Computed values

Zr3TaCo8 (R3m, #160) by r2SCAN => electric field gradient Vzz at Ta -1.54 ×10²¹ V/m², ηQ(Ta) 0.00, Ta quadrupolar coupling magnitude 118 MHz, frequency of the uppermost Ta NQR line 25.3 MHz
LaTbNBr3 (C2/m, #12) by r2SCAN+rVV10 => electric field gradient Vzz at La 10.0 ×10²¹ V/m², ηQ(La) 0.95, La quadrupolar coupling magnitude 50.0 MHz, frequency of the uppermost La NQR line 9.66 MHz, electric field gradient Vzz at N 1.56 ×10²¹ V/m², ηQ(N) 0.15
ZnAl5 (Cm, #8) by r2SCAN => electric field gradient Vzz at Zn 0.83 ×10²¹ V/m², ηQ(Zn) 0.84, Zn quadrupolar coupling magnitude 2.44 MHz, frequency of the uppermost Zn NQR line 0.663 MHz
C9H15BN8 (P-1, #2) by r2SCAN+rVV10 => electric field gradient Vzz at B -1.67 ×10²¹ V/m², ηQ(B) 0.70, B quadrupolar coupling magnitude 1.64 MHz, frequency of the uppermost B NQR line 0.884 MHz
C13H16BNO2 (C2/c) by r2SCAN+rVV10 => electric field gradient Vzz at B 2.92 ×10²¹ V/m², ηQ(B) 0.51, B quadrupolar coupling magnitude 2.87 MHz, frequency of the uppermost B NQR line 1.49 MHz, electric field gradient Vzz at O 13.3 ×10²¹ V/m², ηQ(O) 0.22
CaPdAsO6 (P312) by r2SCAN => electric field gradient Vzz at Ca -2.34 ×10²¹ V/m², ηQ(Ca) 0.00, Ca quadrupolar coupling magnitude 2.30 MHz, frequency of the uppermost Ca NQR line 0.494 MHz, electric field gradient Vzz at As 2.24 ×10²¹ V/m², ηQ(As) 0.00
Y8Ga3Se4S (R-3m, #166) by r2SCAN => electric field gradient Vzz at Ga 8.91 ×10²¹ V/m², ηQ(Ga) 0.58, Ga quadrupolar coupling magnitude 36.8 MHz, frequency of the uppermost Ga NQR line 19.4 MHz, electric field gradient Vzz at S 2.54 ×10²¹ V/m², ηQ(S) 0.00
Ra4LaIr3O12 (C2/m, #12) by r2SCAN => electric field gradient Vzz at La -2.11 ×10²¹ V/m², ηQ(La) 0.84, La quadrupolar coupling magnitude 10.5 MHz, frequency of the uppermost La NQR line 2.08 MHz